Computed values

Formula & Space group & Case & Method & Remark & Result \\
\hline
intermetallic YNi$_{5}$Zn$_{7}$ & Imm2, No. 44 & - & r²SCAN & - & electric field gradient V$_{zz}$ at Y 3.54 ×10²¹ V/m²; EFG asymmetry parameter η at the Y site 0.10 \\
cerium beryllium chromium sulfide (Ce$_{3}$BeCrS$_{7}$) & P6$_{3}$, No. 173 & absolute temperature 600 K & r²SCAN & - & 50% thermal conductivity accumulation frequency 39 1/cm; 90% thermal conductivity accumulation frequency 152 1/cm \\
calcium lanthanum cobalt arsenide (CaLaCo$_{4}$As$_{4}$) & P4/mmm, No. 123 & - & r²SCAN & - & ΔE$_{f}$ -0.68 eV atom⁻¹ \\
ordered ZnSe$_{0.875}$S$_{0.125}$ & F$\bar{4}$3m, No. 216 & H in an interstitial position & r²SCAN with HSE06 band edges & - & (+/−) transition level above the valence band 1.72 eV; (+/−) transition level below the conduction band 0.76 eV \\
AsBiCa2In & P21/m & - & r²SCAN+rVV10 & - & electric field gradient V$_{zz}$ at In -5.10 ×10²¹ V/m²; EFG asymmetry parameter η at the In site 0.78; magnitude of e²qQ/h at the In site 95.1 MHz; highest-frequency In NQR line 15.0 MHz; electric field gradient V$_{zz}$ at Bi -72.0 ×10²¹ V/m²; EFG asymmetry parameter η at the Bi site 0.52 \\
ordered Hf$_{0.5}$Zr$_{0.5}$O$_{2}$ & Pc, No. 7 & W–vacancy complex (W$_{Hf}$–Vac$_{Zr}$), ordered alloy structure & HSE & some electrons of W_Hf–v_Zr(-7) may be the host's own; W_Hf–v_Zr(-7) may not be converged; some electrons of W_Hf–v_Zr(-8) may be the host's own; W_Hf–v_Zr(-8) may not be converged; the host may rearrange around W_Hf–v_Zr(-8); a level of W_Hf–v_Zr may be missing & (7−/8−) transition level above the valence band 5.57 eV; (7−/8−) transition level below the conduction band 0.01 eV \\
amorphous Zn55Al26In13Si6 oxide & - & - & r²SCAN+rVV10 & a learned potential made the glass & vibrational specific heat (harmonic, T = 500 K) 0.623 J/(g K); vibrational specific heat (harmonic, T = 600 K) 0.646 J/(g K) \\
La2Cu3In & Fmmm & - & r²SCAN & - & D(E$_{F}$) 0.91 per eV per atom \\
GaGeSb & P$\bar{3}$m1, No. 164 & - & r²SCAN+rVV10 & - & volume-specific absorption cross-section σ$_{abs}$/V of a small sphere in H₂O (400–700 nm) 6.9 μm²/μm³; volume-specific absorption cross-section σ$_{abs}$/V of a small sphere in H₂O (700–1350 nm) 2.1 μm²/μm³ \\
hafnium zirconium nitride (Hf$_{3}$ZrN) & Immm, No. 71 & - & r²SCAN & - & interband imaginary permittivity ε″ at 3 eV 12; interband imaginary permittivity ε″ at 5 eV 6.4 \\
CuPO$_{3}$ & C2/m, No. 12 & - & r²SCAN & - & electric field gradient V$_{zz}$ at Cu -6.01 ×10²¹ V/m²; EFG asymmetry parameter η at the Cu site 0.13; magnitude of e²qQ/h at the Cu site 32.0 MHz; highest-frequency Cu NQR line 16.0 MHz; electric field gradient V$_{zz}$ at P -5.87 ×10²¹ V/m²; EFG asymmetry parameter η at the P site 0.98 \\
EuAg$_{2}$SiS$_{4}$ & I222, No. 23 & - & r²SCAN & - & opposite-spin valence band edge below the VBM 0.34 eV; onset of opposite-spin states above the bottom of the conduction band 0.05 eV \\
barium palladium silicide (BaPd$_{2}$Si) & Pnma, No. 62 & - & r²SCAN & - & ρ$_{calc}$ 6.76 g cm⁻³ \\
Cs$_{2}$SnCl$_{4}$I$_{2}$ & I4/mmm, No. 139 & - & PBEsol+D3(BJ)-ATM & - & bulk modulus 17 GPa \\
ytterbium ruthenium hydride (Yb$_{2}$RuH$_{6}$) & Fm$\bar{3}$m, No. 225 & - & r²SCAN & - & D(E$_{F}$) 0.32 per eV per atom \\
Ba3YMg4 & P4/mmm & - & r²SCAN & - & interband imaginary permittivity ε″ at 3 eV 7.5; interband imaginary permittivity ε″ at 5 eV 2.7 \\